Q: What does r2SCAN give for LaRu2GeN (space group Cmcm)?
A: The electron phonon coupling lambda is 0.39, the three lowest branches share of lambda is 16 %, the superconducting temperature is 0.33 K, the superconducting temperature anisotropic is 0.38 K, the superconducting temperature by McMillan's formula is 0.38 K and the superconducting temperature by Allen and Dynes formula is 0.39 K.

Task: estimate the PBEsol result for C15 ZrFe₂.
Answer: electron phonon coupling lambda (carriers by spin, minority) 0.53 and transport electron phonon coupling (carriers by spin, minority) 0.51

Task: estimate the PBEsol result for Mn₃CrSe₈ (space group R3̄m).
Answer: electron phonon coupling lambda (carriers by spin, minority) 0.30 and transport electron phonon coupling (carriers by spin, minority) 0.37

Task: estimate the r2SCAN result for SrAg (space group Pnma).
Answer: electron phonon coupling lambda 0.20, three lowest branches share of lambda 14 %, superconducting temperature 0.00 K, superconducting temperature anisotropic 0.00 K, Sommerfeld coefficient with phonon enhancement 3.1 mJ/(K² mol of formula units) and states of both spins at Fermi level 0.54 per eV per atom